DFT results

## HfCoVSi2 (space group I-4m2)
DFT (PBEsol) results
conventional cell volume: 141.3 Å³
number of atoms in the cell: 10

## BiSbS2F2 (space group Pmn21)
PET-MAD-S 1.6+D3(BJ) (machine-learned potential) results
unit cell volume: 224.2 Å³
number of atoms in the cell: 12
volume per atom: 18.68 Å³

## VMnFeSn (space group F$\bar{4}$3m)
PET-OMat-S (machine-learned potential) results
volume of the unit cell: 213.1 Å³
number of atoms in the cell: 16

## Nb$_5$Cu$_4$Si$_4$ (space group I4/m)
r2SCAN meta-GGA results
cell volume (26 atoms): 372.1 Å³

## Cs$_{10}$Ge$_4$MoS$_{16}$ (space group Cm)
r2SCAN meta-GGA results
conventional cell volume (Z = 2): 2248 Å³

## Sr$_4$ZrN$_4$ (space group P$\bar{1}$)
r²SCAN+rVV10 results
cell volume (Z = 2): 351.4 Å³

## BaSrCaLaTe$_4$ (space group P2/m)
r2SCAN meta-GGA results
unit cell volume (8 atoms): 292.7 Å³

## cubic SrCl$_2$
TPSS results
volume of the unit cell (12 atoms): 346.6 Å³

## Hf$_4$Sn$_2$SiGeO$_{16}$ (space group Pmmm)
MACE-MPA-0 (machine-learned potential) results
unit-cell volume: 280.3 Å³
number of formula units Z: 1
volume per atom: 11.68 Å³

## YTaGa (space group P4/nmm)
SevenNet-l3i5 (machine-learned potential) results
unit cell volume (6 atoms): 129.5 Å³

## Lu$_3$SnC (space group Pm$\bar{3}$m)
PET-OMat-S (machine-learned potential) results
unit-cell volume: 107.4 Å³
number of formula units Z: 1

## CsBrF$_6$ (space group R$\bar{3}$)
vdW-DF-C09 results
unit cell volume (hexagonal axes): 402.7 Å³
number of atoms in the cell: 24

## Ca$_4$SnPbTe$_6$ (space group C2/m)
PET-OMAD-S (machine-learned potential) results
cell volume: 762.4 Å³
number of atoms in the cell: 24

## HfRe$_2$ (space group P6$_3$/mmc)
PET-MAD-S 1.6 (machine-learned potential) results
unit-cell volume: 203.5 Å³
number of formula units Z: 4

## Nb$_6$NiRu$_5$ (space group C2/m)
r2SCAN meta-GGA results
cell volume V (24 atoms): 372.0 Å³
volume per atom: 15.50 Å³

## L12 LaSn$_3$ (space group Pm$\bar{3}$m)
DFT (PBEsol) results
unit-cell volume (4 atoms): 105.8 Å³